Simulation summary

crystal, symmetry, system, method, result
Sc3MoSn2N2, P3m1, -, PBEsol+DMFT, electronic heat capacity coefficient 6.768 mJ/(mol K²)
Ba2InO3F, P4/nmm, -, r2SCAN, CV at 50 K 49.0 J/(mol K); CV at 100 K 96.6 J/(mol K); CV at 200 K 137.9 J/(mol K); CV at 298 K 154.0 J/(mol K); CV at 600 K 168.7 J/(mol K); CV at 1000 K 172.2 J/(mol K)
CaMgTe2, R-3m, -, PET-OMAD-S (machine-learned potential), frequency of the lowest Γ-point optical mode (negative values denote imaginary frequencies) 83.26 cm⁻¹; αV/3 (300 K) 13.59 ppm/K; linear thermal expansion coefficient perpendicular to the c axis at 300 K 3.423 ppm/K; linear expansion coefficient α∥c at 300 K 33.92 ppm/K; Grüneisen γ(300 K) 1.337; Cp at 300 K 97.72 J/(mol K)
LiCaGe2, Pnma, -, r2SCAN, hull distance 0.0 meV per atom; cohesive energy (E_coh) 3.43 eV atom⁻¹; electronic DOS g(EF) 0.33 per eV per atom; bare Sommerfeld coefficient 3.12 mJ/(mol K²); density ρ 3.80 g/cm³
BaRh2Ge4S6, Pbca, -, r2SCAN, CV at 50 K 64 J/(mol K); CV at 100 K 164 J/(mol K); CV at 200 K 261 J/(mol K); CV at 298 K 292 J/(mol K); CV at 600 K 316 J/(mol K); CV at 1000 K 321 J/(mol K)
ZrNi2In5, I4/mmm, -, PBEsol+DMFT, electronic heat capacity coefficient 8.088 mJ/(mol K²)
CrB, Cmcm, -, PBEsol+DMFT, electronic heat capacity coefficient 4.084 mJ/(mol K²)
HfZrNiIr, F-43m, -, r2SCAN, hull distance 82 meV per atom; cohesive energy (E_coh) 6.63 eV atom⁻¹; electronic DOS g(EF) 0.79 per eV per atom; bare Sommerfeld coefficient 7.44 mJ/(mol K²); density ρ 12.76 g/cm³; formation energy with SOC -0.680 eV atom⁻¹
Rh2IrPt, P4/mmm, -, r2SCAN, hull distance 0.0 meV per atom; cohesive energy (E_coh) 5.97 eV atom⁻¹; electronic DOS g(EF) 1.02 per eV per atom; bare Sommerfeld coefficient 9.60 mJ/(mol K²); density ρ 17.31 g/cm³; formation energy with SOC -0.057 eV atom⁻¹
Ba2LaTaO6, P21/c, -, r2SCAN, vib. entropy (50 K) 34 J/(mol K); vib. entropy (100 K) 97 J/(mol K); vib. entropy (200 K) 203 J/(mol K); vib. entropy (298 K) 283 J/(mol K); vib. entropy (600 K) 441 J/(mol K); vib. entropy (1000 K) 565 J/(mol K)
ScCu2Sn2, I4/mmm, -, r2SCAN, hull distance 201 meV per atom; cohesive energy (E_coh) 3.83 eV atom⁻¹; electronic DOS g(EF) 0.27 per eV per atom; bare Sommerfeld coefficient 3.15 mJ/(mol K²); density ρ 7.02 g/cm³; formation energy with SOC -0.164 eV atom⁻¹
Sc4CoCu2Ga, R-3m, -, r2SCAN, hull distance 22 meV per atom; cohesive energy (E_coh) 4.31 eV atom⁻¹; electronic DOS g(EF) 0.65 per eV per atom; bare Sommerfeld coefficient 12.16 mJ/(mol K²); density ρ 5.29 g/cm³
FeCo2Ni2, R3m, (0001) in-plane biaxial strain of +0.75%, PBEsol+DMFT, electronic heat capacity coefficient 75.30 mJ/(mol K²)
CeCuPH, P-3m1, -, r2SCAN, hull distance 0.0 meV per atom; cohesive energy (E_coh) 4.36 eV atom⁻¹; electronic DOS g(EF) 0.29 per eV per atom; bare Sommerfeld coefficient 2.68 mJ/(mol K²); density ρ 6.41 g/cm³
Nb3MoSe8, Pm, -, r2SCAN+rVV10, hull distance 12 meV per atom; cohesive energy (E_coh) 4.93 eV atom⁻¹; electronic DOS g(EF) 0.14 per eV per atom; bare Sommerfeld coefficient 3.8 mJ/(mol K²); density ρ 6.37 g/cm³
Ni3Cu7, C2/m, -, PBEsol+DMFT, electronic heat capacity coefficient 16.76 mJ/(mol K²)
TiGeSi, Cmcm, -, PBEsol+DMFT at 600 K with a fixed double counting, magnetic-ion share of the DMFT DOS at the gap edge where that share is smaller (0 if gapless or if a wide band sets the gap) 0.00 %; electronic heat capacity coefficient by DMFT 2.01 mJ/(mol K²)
Sm2CuAs3O, Pnma, -, r2SCAN, hull distance 0.0 meV per atom; electronic DOS g(EF) 0.11 per eV per atom; bare Sommerfeld coefficient 1.75 mJ/(mol K²); density ρ 7.34 g/cm³
potassium holmium tungstate (KHoW2O8), C2/c, -, r2SCAN, CV at 50 K 44 J/(mol K); CV at 100 K 107 J/(mol K); CV at 200 K 184 J/(mol K); CV at 298 K 226 J/(mol K); CV at 600 K 274 J/(mol K); CV at 1000 K 289 J/(mol K)
ordered CuGa0.5Al0.5SeS, C2, -, r2SCAN, vib. entropy (50 K) 14.4 J/(mol K); vib. entropy (100 K) 42.4 J/(mol K); vib. entropy (200 K) 90.8 J/(mol K); vib. entropy (298 K) 125.2 J/(mol K); vib. entropy (600 K) 191.6 J/(mol K); vib. entropy (1000 K) 241.6 J/(mol K)
Ba3AlS5, I4/mcm, -, r2SCAN+rVV10, hull distance 88 meV per atom; cohesive energy (E_coh) 4.86 eV atom⁻¹; electronic DOS g(EF) 0.74 per eV per atom; bare Sommerfeld coefficient 15.75 mJ/(mol K²); density ρ 4.12 g/cm³
Rh4PdGa3, P4/mmm, -, r2SCAN, hull distance 48 meV per atom; cohesive energy (E_coh) 4.83 eV atom⁻¹; electronic DOS g(EF) 0.65 per eV per atom; bare Sommerfeld coefficient 12.32 mJ/(mol K²); density ρ 10.91 g/cm³
chromium orthoniobate (CrNbO4), C2/m, -, r2SCAN+U, CV at 50 K 9.0 J/(mol K); CV at 100 K 36.0 J/(mol K); CV at 200 K 82.8 J/(mol K); CV at 298 K 108.6 J/(mol K); CV at 600 K 136.2 J/(mol K); CV at 1000 K 144.6 J/(mol K)
Fe3Pt12Al, P4/mmm, -, r2SCAN, hull distance 3 meV per atom; cohesive energy (E_coh) 5.76 eV atom⁻¹; electronic DOS g(EF) 0.69 per eV per atom; bare Sommerfeld coefficient 26.1 mJ/(mol K²); density ρ 17.94 g/cm³; formation energy with SOC -0.382 eV atom⁻¹